First-principles data

[HSE06+SOC] AlY2F9 (P-3m1), n-type conduction: Seebeck coefficient α for a doping density of 1e+18/cm³ at 300 K = -436 μV K⁻¹, Seebeck coefficient α for a doping density of 1e+19/cm³ at 300 K = -243 μV K⁻¹, Seebeck coefficient α for a doping density of 1e+20/cm³ at 300 K = -85 μV K⁻¹
[r2SCAN+SOC] MgCaGe (Pnma), n-type conduction (remark: The undoped crystal's own electrons and holes change the coefficient by 10 μV/K or more up to 10¹⁸ per cm³ at 300 K, up to 10¹⁹ at 600 K and up to 10²⁰ at 900 K, and the second set's often at heavier doping and lower temperature too. Those values hang on the gap, and on giving electrons and holes the same relaxation time. r2SCAN usually makes a gap too narrow. HSE06 gives these bands a gap of 0.27 eV): Seebeck coefficient α for a doping density of 1e+18/cm³ at 300 K = -279 μV K⁻¹, Seebeck coefficient α for a doping density of 1e+19/cm³ at 300 K = -326 μV K⁻¹, Seebeck coefficient α for a doping density of 1e+20/cm³ at 300 K = -155 μV K⁻¹, Seebeck coefficient α for a doping density of 1e+21/cm³ at 300 K = -56 μV K⁻¹
[HSE06+SOC] WInYO6 (P42nm), n-type conduction: Seebeck coefficient α for a doping density of 1e+18/cm³ at 300 K = -658 μV K⁻¹, Seebeck coefficient α for a doping density of 1e+19/cm³ at 300 K = -460 μV K⁻¹, Seebeck coefficient α for a doping density of 1e+20/cm³ at 300 K = -264 μV K⁻¹, Seebeck coefficient α for a doping density of 1e+21/cm³ at 300 K = -89 μV K⁻¹
[HSE06+SOC] AlLiK2H6 (R-3m), n-type conduction: Seebeck coefficient α for a doping density of 1e+18/cm³ at 300 K = -389 μV K⁻¹, Seebeck coefficient α for a doping density of 1e+19/cm³ at 300 K = -200 μV K⁻¹, Seebeck coefficient α for a doping density of 1e+20/cm³ at 300 K = -62 μV K⁻¹
[r2SCAN+SOC] TiNaRbO3 (C2/c), valence-band holes: Seebeck coefficient α for a doping density of 1e+18/cm³ at 300 K = 747 μV K⁻¹, Seebeck coefficient α for a doping density of 1e+19/cm³ at 300 K = 549 μV K⁻¹, Seebeck coefficient α for a doping density of 1e+20/cm³ at 300 K = 354 μV K⁻¹, Seebeck coefficient α for a doping density of 1e+21/cm³ at 300 K = 175 μV K⁻¹
[r2SCAN+SOC] BaLa2PdO5 (P4/mbm), electrons (remark: The electrons are so heavy that they may hop rather than move in bands, which the calculation assumes): Seebeck coefficient α for a doping density of 1e+18/cm³ at 300 K = -821 μV K⁻¹, Seebeck coefficient α for a doping density of 1e+19/cm³ at 300 K = -622 μV K⁻¹, Seebeck coefficient α for a doping density of 1e+20/cm³ at 300 K = -424 μV K⁻¹, Seebeck coefficient α for a doping density of 1e+21/cm³ at 300 K = -224 μV K⁻¹
[r2SCAN+SOC] SnHgAg2SeS3 (Cm), n-type conduction (remark: The undoped crystal's own electrons and holes change the coefficient by 10 μV/K or more up to 10¹⁸ per cm³ at 600 K and up to 10¹⁹ at 900 K, and the second set's often at heavier doping and lower temperature too. Those values hang on the gap, and on giving electrons and holes the same relaxation time. r2SCAN usually makes a gap too narrow. HSE06 gives these bands a gap of 0.83 eV): Seebeck coefficient α for a doping density of 1e+18/cm³ at 300 K = -173 μV K⁻¹, Seebeck coefficient α for a doping density of 1e+19/cm³ at 300 K = -62 μV K⁻¹, Seebeck coefficient α for a doping density of 1e+20/cm³ at 300 K = -24 μV K⁻¹
[HSE06+SOC] BiTeO4 (Cc), electrons: Seebeck coefficient α for a doping density of 1e+18/cm³ at 300 K = -517 μV K⁻¹, Seebeck coefficient α for a doping density of 1e+19/cm³ at 300 K = -323 μV K⁻¹, Seebeck coefficient α for a doping density of 1e+20/cm³ at 300 K = -164 μV K⁻¹, Seebeck coefficient α for a doping density of 1e+21/cm³ at 300 K = -75 μV K⁻¹